{"formula": "NbNi2Al8", "sg": "Immm", "xc": "PET-OMAD-S (machine-learned potential)", "conventional cell volume (22 atoms) [Å³]": 323.9, "volume per atom [Å³]": 14.72}